Computed values

| formula | symmetry | method | result |
|---|---|---|---|
| KYbSiS4 | P21 | B3LYP | unit cell volume (Z = 2) 366.1 Å³ |
| α-silicon nitride | - | PET-OMAD-S (machine-learned potential) | unit cell volume (Z = 4) 295.1 Å³; volume per atom 10.54 Å³ |
| HfZrCSb | P-6m2 | PET-OMat-S (machine-learned potential) | unit cell volume 142.2 Å³; number of atoms in the cell 8 |
| monoclinic CuGaS₂ (copper gallium disulfide) | C2/m, monoclinic | PBEsol | unit cell volume (Z = 2) 151.1 Å³ |
| trigonal Ge₅C | P3m1, trigonal | vdW-DF | unit cell volume 130.2 Å³; number of formula units Z 1; volume per atom 21.70 Å³ |
| cubic CeOs₃ | Pm3̄m, cubic | PBE | unit cell volume (4 atoms) 67.68 Å³; volume per atom 16.92 Å³ |
| RbAsO2 | Pbcm | r2SCAN | unit cell volume (16 atoms) 318.4 Å³ |
| tetragonal BaAg₂Sc₂S₅ | P4/mmm, tetragonal | r2SCAN | unit cell volume (10 atoms) 247.0 Å³ |
| Cd2HgZn3Te6 | P3m1 | r2SCAN | unit cell volume 382.3 Å³; number of formula units Z 1 |
| monoclinic Zn₅S₂SeTe₂ | Cm, monoclinic | SevenNet-0 (machine-learned potential) | unit cell volume 488.2 Å³; number of formula units Z 2 |
| monoclinic Mn₂CoPt₄ | P2/m, monoclinic | r2SCAN | unit cell volume 403.8 Å³; number of formula units Z 4; volume per atom 14.42 Å³ |
| orthorhombic MoRu₂Cu | Cmcm, orthorhombic | r2SCAN | unit cell volume (Z = 4) 216.2 Å³ |